compound; space group; functional; volume of the conventional unit cell [Å³]; number of atoms in the cell
Sr2MnOS3; P1; r²SCAN; 1284; 56